Computed values

the Boltzmann equation for a metal (r2SCAN, scaled by Ziman's formula, with PBEsol's spin-orbit correction) run on tetragonal Hf₄GaGe (I422) finished: phonon-limited resistivity at 77 K by Ziman's formula in r2SCAN, with any correction for spin-orbit coupling = 5.60 μΩ cm